CaLa2Ga4As4O2 (P-3m1, #164) (temperature: 300) was studied in Boltzmann equation in PET-MAD, on a structure that the potential relaxed and DFT didn't, where its mean LTC at 300 K (phonon Boltzmann equation, machine-learned force field) equals 6.79 W/(m K), its lattice thermal conductivity along the most conductive direction at 300 K from the Boltzmann transport equation with a machine-learned potential equals 7.92 W/(m K), its LTC in the most thermally resistive direction at 300 K from the phonon Boltzmann equation with MLIP force constants equals 4.54 W/(m K), its κL,max/κL,min at 300 K (MLIP, BTE) equals 1.74, its isotopically pure mean κL at 300 K (MLIP, BTE) equals 6.85 W/(m K) and its avg. phonon linewidth/frequency (300 K, BTE, ML potential) equals 1.32 %.

Be7SiN6 (P-3m1, #164) (temperature: 300) was studied in Boltzmann equation in PET-MAD, on a structure that the potential relaxed and DFT didn't, where its mean LTC at 300 K (phonon Boltzmann equation, machine-learned force field) equals 20.46 W/(m K), its lattice thermal conductivity along the most conductive direction at 300 K from the Boltzmann transport equation with a machine-learned potential equals 22.54 W/(m K), its LTC in the most thermally resistive direction at 300 K from the phonon Boltzmann equation with MLIP force constants equals 16.30 W/(m K), its κL,max/κL,min at 300 K (MLIP, BTE) equals 1.38, its isotopically pure mean κL at 300 K (MLIP, BTE) equals 20.92 W/(m K) and its avg. phonon linewidth/frequency (300 K, BTE, ML potential) equals 1.41 %.

Within Boltzmann equation in PET-MAD, on a structure that the potential relaxed and DFT didn't, HfNb3O6 (R-3, #148) (temperature: 300) is found to have a mean LTC at 300 K (phonon Boltzmann equation, machine-learned force field) of 8.68 W/(m K), a lattice thermal conductivity along the most conductive direction at 300 K from the Boltzmann transport equation with a machine-learned potential of 10.17 W/(m K), a LTC in the most thermally resistive direction at 300 K from the phonon Boltzmann equation with MLIP force constants of 7.94 W/(m K), a κL,max/κL,min at 300 K (MLIP, BTE) of 1.28, an isotopically pure mean κL at 300 K (MLIP, BTE) of 8.69 W/(m K) and an avg. phonon linewidth/frequency (300 K, BTE, ML potential) of 1.35 %.

Within Boltzmann equation in PET-OMat, on a structure that the potential relaxed and DFT didn't, CuO (P42/mmc) (temperature: 300) is found to have a mean LTC at 300 K (phonon Boltzmann equation, machine-learned force field) of 27.59 W/(m K), a lattice thermal conductivity along the most conductive direction at 300 K from the Boltzmann transport equation with a machine-learned potential of 29.50 W/(m K), a LTC in the most thermally resistive direction at 300 K from the phonon Boltzmann equation with MLIP force constants of 23.77 W/(m K), a κL,max/κL,min at 300 K (MLIP, BTE) of 1.24, an isotopically pure mean κL at 300 K (MLIP, BTE) of 28.16 W/(m K) and an avg. phonon linewidth/frequency (300 K, BTE, ML potential) of 1.46 %. Experiment gives CuO (C2/c) a thermal conductivity of 13.5 W/(m K) (298 K).

Within Boltzmann equation in PET-MAD, on a structure that the potential relaxed and DFT didn't, CaCo2O4 (P2/m, #10) (temperature: 300) is found to have a mean LTC at 300 K (phonon Boltzmann equation, machine-learned force field) of 22.16 W/(m K), a lattice thermal conductivity along the most conductive direction at 300 K from the Boltzmann transport equation with a machine-learned potential of 30.67 W/(m K), a LTC in the most thermally resistive direction at 300 K from the phonon Boltzmann equation with MLIP force constants of 10.01 W/(m K), a κL,max/κL,min at 300 K (MLIP, BTE) of 3.06, an isotopically pure mean κL at 300 K (MLIP, BTE) of 22.38 W/(m K) and an avg. phonon linewidth/frequency (300 K, BTE, ML potential) of 0.90 %.

ScSbTe3 (R3m, #160) (temperature: 300) was studied in Boltzmann equation in PET-MAD, on a structure that the potential relaxed and DFT didn't, where its mean LTC at 300 K (phonon Boltzmann equation, machine-learned force field) equals 1.82 W/(m K), its lattice thermal conductivity along the most conductive direction at 300 K from the Boltzmann transport equation with a machine-learned potential equals 2.40 W/(m K), its LTC in the most thermally resistive direction at 300 K from the phonon Boltzmann equation with MLIP force constants equals 0.65 W/(m K), its κL,max/κL,min at 300 K (MLIP, BTE) equals 3.68, its isotopically pure mean κL at 300 K (MLIP, BTE) equals 1.83 W/(m K) and its avg. phonon linewidth/frequency (300 K, BTE, ML potential) equals 2.64 %.

CaSn2O5 (Pbam) (temperature: 300) was studied in Boltzmann equation in PET-MAD, on a structure that the potential relaxed and DFT didn't, where its mean LTC at 300 K (phonon Boltzmann equation, machine-learned force field) equals 2.01 W/(m K).

hafnium germanate (I4_1/amd, #141) (temperature: 300) was studied in Boltzmann equation in PET-MAD, on a structure that the potential relaxed and DFT didn't, where its mean LTC at 300 K (phonon Boltzmann equation, machine-learned force field) equals 13.87 W/(m K), its lattice thermal conductivity along the most conductive direction at 300 K from the Boltzmann transport equation with a machine-learned potential equals 16.55 W/(m K), its LTC in the most thermally resistive direction at 300 K from the phonon Boltzmann equation with MLIP force constants equals 12.53 W/(m K), its κL,max/κL,min at 300 K (MLIP, BTE) equals 1.32, its isotopically pure mean κL at 300 K (MLIP, BTE) equals 13.99 W/(m K) and its avg. phonon linewidth/frequency (300 K, BTE, ML potential) equals 1.30 %.

Within Boltzmann equation in PET-MAD, on a structure that the potential relaxed and DFT didn't, Rb2Na2GaAl3Bi4Sb12 (Pm) (temperature: 300) is found to have a mean LTC at 300 K (phonon Boltzmann equation, machine-learned force field) of 0.52 W/(m K), a lattice thermal conductivity along the most conductive direction at 300 K from the Boltzmann transport equation with a machine-learned potential of 0.99 W/(m K), a LTC in the most thermally resistive direction at 300 K from the phonon Boltzmann equation with MLIP force constants of 0.28 W/(m K), a κL,max/κL,min at 300 K (MLIP, BTE) of 3.57, an isotopically pure mean κL at 300 K (MLIP, BTE) of 0.52 W/(m K) and an avg. phonon linewidth/frequency (300 K, BTE, ML potential) of 4.94 %.

Cu2MgF6 (P21/c) (temperature: 300) was studied in Boltzmann equation in PET-MAD, on a structure that the potential relaxed and DFT didn't, where its mean LTC at 300 K (phonon Boltzmann equation, machine-learned force field) equals 3.55 W/(m K), its lattice thermal conductivity along the most conductive direction at 300 K from the Boltzmann transport equation with a machine-learned potential equals 4.58 W/(m K), its LTC in the most thermally resistive direction at 300 K from the phonon Boltzmann equation with MLIP force constants equals 2.76 W/(m K), its κL,max/κL,min at 300 K (MLIP, BTE) equals 1.66, its isotopically pure mean κL at 300 K (MLIP, BTE) equals 3.55 W/(m K) and its avg. phonon linewidth/frequency (300 K, BTE, ML potential) equals 3.33 %.

Within Boltzmann equation in PET-MAD, on a structure that the potential relaxed and DFT didn't, AgPdAuO4 (Pmc2_1, #26) (temperature: 300) is found to have a mean LTC at 300 K (phonon Boltzmann equation, machine-learned force field) of 15.44 W/(m K), a lattice thermal conductivity along the most conductive direction at 300 K from the Boltzmann transport equation with a machine-learned potential of 33.21 W/(m K), a LTC in the most thermally resistive direction at 300 K from the phonon Boltzmann equation with MLIP force constants of 2.89 W/(m K), a κL,max/κL,min at 300 K (MLIP, BTE) of 11.49, an isotopically pure mean κL at 300 K (MLIP, BTE) of 15.86 W/(m K) and an avg. phonon linewidth/frequency (300 K, BTE, ML potential) of 0.90 %.

Within Boltzmann equation in PET-OMat, on a structure that the potential relaxed and DFT didn't, gadolinium oxytelluride (I4/mmm, #139) (temperature: 300) is found to have a mean LTC at 300 K (phonon Boltzmann equation, machine-learned force field) of 9.01 W/(m K), a lattice thermal conductivity along the most conductive direction at 300 K from the Boltzmann transport equation with a machine-learned potential of 11.62 W/(m K), a LTC in the most thermally resistive direction at 300 K from the phonon Boltzmann equation with MLIP force constants of 3.80 W/(m K), a κL,max/κL,min at 300 K (MLIP, BTE) of 3.06, an isotopically pure mean κL at 300 K (MLIP, BTE) of 9.22 W/(m K) and an avg. phonon linewidth/frequency (300 K, BTE, ML potential) of 1.26 %.